Calculated properties

formula & space group & method & result \\
\hline
TaCo2Zn & Fm-3m & r²SCAN & average Bader volume of Ta 13.7 Å3; average Bader volume of Co 13.0 Å3; average Bader volume of Zn 11.7 Å3 \\
V$_4$FeNi$_{15}$ & P4/mmm & r²SCAN & density of states at the Fermi level 0.86 per eV per atom \\